Calculated properties

We ran r2SCAN meta-GGA on post-perovskite calcium iridate and found that its plasma frequency is 1.52 eV, its rms electron group velocity at EF is 2.08 ×10⁵ m/s, its resistivity–mean free path product (ρλ) is 44.5 ×10⁻¹⁶ Ω m², its smallest intraband plasma frequency is 0.14 eV, its largest intraband plasma frequency is 2.54 eV and its product of resistivity and electron mean free path along the most favourable axis is 16.0 ×10⁻¹⁶ Ω m².
When Sc3Ir4Zn (No. 123) is calculated with r2SCAN meta-GGA, the plasma frequency is 5.19 eV, the rms electron group velocity at EF is 7.84 ×10⁵ m/s, the resistivity–mean free path product (ρλ) is 15.2 ×10⁻¹⁶ Ω m², the smallest intraband plasma frequency is 4.95 eV, the largest intraband plasma frequency is 5.64 eV and the product of resistivity and electron mean free path along the most favourable axis is 12.5 ×10⁻¹⁶ Ω m².
We ran r2SCAN meta-GGA on SrPd2Al3 (No. 191) and found that its plasma frequency is 4.13 eV, its rms electron group velocity at EF is 5.34 ×10⁵ m/s, its resistivity–mean free path product (ρλ) is 17.3 ×10⁻¹⁶ Ω m², its smallest intraband plasma frequency is 3.54 eV, its largest intraband plasma frequency is 5.11 eV and its product of resistivity and electron mean free path along the most favourable axis is 13.0 ×10⁻¹⁶ Ω m².
We ran r²SCAN+rVV10 on InSnSb (No. 160) and found that its plasma frequency is 5.16 eV, its rms electron group velocity at EF is 8.49 ×10⁵ m/s, its resistivity–mean free path product (ρλ) is 16.7 ×10⁻¹⁶ Ω m², its smallest intraband plasma frequency is 5.02 eV, its largest intraband plasma frequency is 5.45 eV and its product of resistivity and electron mean free path along the most favourable axis is 14.6 ×10⁻¹⁶ Ω m².
We ran r2SCAN meta-GGA on La5Mg2Sn (No. 139) and found that its plasma frequency is 2.56 eV, its rms electron group velocity at EF is 2.85 ×10⁵ m/s, its resistivity–mean free path product (ρλ) is 22.9 ×10⁻¹⁶ Ω m², its smallest intraband plasma frequency is 2.15 eV, its largest intraband plasma frequency is 3.22 eV and its product of resistivity and electron mean free path along the most favourable axis is 15.1 ×10⁻¹⁶ Ω m².
When AgSn2TeSe2 (Cmc21) is calculated with r²SCAN+rVV10, the plasma frequency is 2.23 eV, the rms electron group velocity at EF is 3.74 ×10⁵ m/s, the resistivity–mean free path product (ρλ) is 40.8 ×10⁻¹⁶ Ω m², the smallest intraband plasma frequency is 1.13 eV, the largest intraband plasma frequency is 3.01 eV and the product of resistivity and electron mean free path along the most favourable axis is 23.8 ×10⁻¹⁶ Ω m².
We ran r2SCAN meta-GGA on Sc6Co2Si (No. 71) and found that its plasma frequency is 1.55 eV, its rms electron group velocity at EF is 2.05 ×10⁵ m/s, its resistivity–mean free path product (ρλ) is 45.7 ×10⁻¹⁶ Ω m², its smallest intraband plasma frequency is 1.12 eV, its largest intraband plasma frequency is 1.73 eV and its product of resistivity and electron mean free path along the most favourable axis is 35.0 ×10⁻¹⁶ Ω m².
We ran r2SCAN meta-GGA on NbRh2Pt6 (No. 12) and found that its plasma frequency is 3.82 eV, its rms electron group velocity at EF is 2.82 ×10⁵ m/s, its resistivity–mean free path product (ρλ) is 10.9 ×10⁻¹⁶ Ω m², its smallest intraband plasma frequency is 3.45 eV, its largest intraband plasma frequency is 4.29 eV and its product of resistivity and electron mean free path along the most favourable axis is 9.07 ×10⁻¹⁶ Ω m².
When La6YTe8 (No. 225) is calculated with r²SCAN+rVV10, the plasma frequency is 3.30 eV, the rms electron group velocity at EF is 5.46 ×10⁵ m/s and the resistivity–mean free path product (ρλ) is 26.3 ×10⁻¹⁶ Ω m².
When Ta5Ge3C (No. 193) is calculated with r2SCAN meta-GGA, the plasma frequency is 2.71 eV, the rms electron group velocity at EF is 3.86 ×10⁵ m/s, the resistivity–mean free path product (ρλ) is 27.5 ×10⁻¹⁶ Ω m², the smallest intraband plasma frequency is 2.31 eV, the largest intraband plasma frequency is 3.38 eV and the product of resistivity and electron mean free path along the most favourable axis is 18.5 ×10⁻¹⁶ Ω m².
When MgTa3B8 (No. 191) is calculated with r2SCAN meta-GGA, the plasma frequency is 5.15 eV, the rms electron group velocity at EF is 6.05 ×10⁵ m/s, the resistivity–mean free path product (ρλ) is 12.4 ×10⁻¹⁶ Ω m², the smallest intraband plasma frequency is 4.15 eV, the largest intraband plasma frequency is 5.58 eV and the product of resistivity and electron mean free path along the most favourable axis is 10.5 ×10⁻¹⁶ Ω m².
We ran r2SCAN meta-GGA on BaMgAu2Al (No. 119) and found that its plasma frequency is 4.65 eV, its rms electron group velocity at EF is 6.48 ×10⁵ m/s, its resistivity–mean free path product (ρλ) is 15.6 ×10⁻¹⁶ Ω m², its smallest intraband plasma frequency is 3.24 eV, its largest intraband plasma frequency is 5.21 eV and its product of resistivity and electron mean free path along the most favourable axis is 12.4 ×10⁻¹⁶ Ω m².